DFT results

Ca3Co3Fe2O12 (No. 230) by r²SCAN+U -> unit cell volume (Z = 8) 1874 Å³
Sc3Bi2Se (No. 71) by optB88-vdW -> unit cell volume 301.0 Å³, number of formula units Z 2
WHfTaC3 (Imm2) by r²SCAN+SOC -> unit cell volume 134.3 Å³, number of formula units Z 2
Sr2ZnSeO6 (No. 225) by HSEsol -> conventional cell volume (Z = 4) 451.3 Å³
Y3NiAl3Ge2 (No. 189) by PET-OMat-S (machine-learned potential) -> conventional cell volume (Z = 1) 174.8 Å³, volume per atom 19.42 Å³
Ti2GeSi3 (No. 5) by r2SCAN -> unit-cell volume 173.1 Å³, number of formula units Z 2
Ir2PtAl3 (No. 123) by SevenNet-l3i5 (machine-learned potential) -> volume of the conventional unit cell 85.34 Å³, number of atoms in the cell 6
Li2GaAlO4 (No. 12) by PET-MAD-S 1.6 (machine-learned potential) -> unit cell volume 134.4 Å³, number of formula units Z 2
3C-SiC (F-43m) by MEAM (force field) -> cell volume (Z = 4) 82.85 Å³
PdNi2AsTe (No. 11) by r2SCAN -> unit cell volume (10 atoms) 167.9 Å³, volume per atom 16.79 Å³
HfSiO4 (No. 65) by MACE-MPA-0 (machine-learned potential) -> unit cell volume 122.3 Å³, number of atoms in the cell 12, volume per atom 10.19 Å³
CeTh2O6 (No. 164) by r2SCAN -> volume of the unit cell 128.2 Å³, number of formula units Z 1, volume per atom 14.25 Å³
Al2Si13P2S2 (P-4m2) by HSE06+D3 -> conventional cell volume 378.5 Å³, number of formula units Z 1
Na5Ag2Tl5 (No. 166) by r2SCAN -> cell volume V (hexagonal axes, Z = 3) 923.0 Å³, volume per atom 25.64 Å³
Ca2OTe (No. 122) by PBEsol -> cell volume V (16 atoms) 378.7 Å³
SnGeSi10 (No. 8) by LDA -> unit-cell volume (Z = 2) 507.8 Å³